DFT results

compound	symmetry	method	result
Hf2Cu2GeSiSb2	P-4m2	GGA-PBEsol	conventional cell volume 142.0 Å³; number of atoms in the cell 8
Mg3Nb2Se8	C2/m	HSE	unit cell volume 663.5 Å³; number of formula units Z 2; volume per atom 25.52 Å³
Co4Cu	R-3m	GGA-PBEsol	cell volume V (hexagonal axes) 158.8 Å³; number of formula units Z 3
Lu2Zr3C2O4	P-3m1	r²SCAN	conventional cell volume (Z = 1) 141.9 Å³; volume per atom 12.90 Å³